Calculations on Mn2NiO6 (P-31m) (at 600 K) with r²SCAN+U yield a lattice thermal conductivity (a) of 7.7 W/(m K), a lattice thermal conductivity (b) of 7.7 W/(m K) and a lattice thermal conductivity (c) of 4.6 W/(m K).
With r²SCAN+U, we obtain for MoVSrO6 (P1) (at 600 K) a lattice thermal conductivity of 1.9 W/(m K), an isotopically pure lattice thermal conductivity of 1.9 W/(m K), a lattice thermal conductivity in 100 nm grains of 1.7 W/(m K), a lattice thermal diffusivity of 0.67 mm²/s, an isochoric heat capacity of 2.81 MJ/(m³ K) and a heat capacity weighted anharmonic linewidth percent of frequency of 7.9.
With DFT-r2SCAN, we obtain for BiSrO2F (P21/m) (at 300 K) a lattice thermal conductivity (a) of 2.2 W/(m K), a lattice thermal conductivity (b) of 4.7 W/(m K) and a lattice thermal conductivity (c) of 2.8 W/(m K).
Calculations on Sr2ZnO3 (Pnma) (at 300 K) with DFT-r2SCAN yield a lattice thermal conductivity of 4.1 W/(m K), an isotopically pure lattice thermal conductivity of 4.1 W/(m K), a lattice thermal conductivity in 100 nm grains of 3.0 W/(m K), a lattice thermal diffusivity of 1.7 mm²/s, an isochoric heat capacity of 2.45 MJ/(m³ K) and a heat capacity weighted anharmonic linewidth percent of frequency of 2.4.
Calculations on CuAsS2 (Pnma) (at 300 K) with r²SCAN+rVV10 yield a lattice thermal conductivity (a) of 3.4 W/(m K), a lattice thermal conductivity (b) of 3.8 W/(m K) and a lattice thermal conductivity (c) of 1.7 W/(m K).
Calculations on InGa3N4 (P3m1) (at 600 K) with DFT-r2SCAN yield a lattice thermal conductivity (a) of 43 W/(m K), a lattice thermal conductivity (b) of 43 W/(m K) and a lattice thermal conductivity (c) of 24 W/(m K).
Calculations on defect chalcopyrite Ga2HgSe4 (I-4) (at 600 K) with r²SCAN+rVV10 yield a lattice thermal conductivity (a) of 1.0 W/(m K), a lattice thermal conductivity (b) of 1.0 W/(m K) and a lattice thermal conductivity (c) of 0.99 W/(m K).
Calculations on Ag2MgP2S6 (C2/c) (at 300 K) with r²SCAN+rVV10 yield a lattice thermal conductivity of 1.4 W/(m K), an isotopically pure lattice thermal conductivity of 1.4 W/(m K), a lattice thermal conductivity in 100 nm grains of 1.1 W/(m K), a lattice thermal diffusivity of 0.83 mm²/s, an isochoric heat capacity of 1.72 MJ/(m³ K) and a heat capacity weighted anharmonic linewidth percent of frequency of 6.2.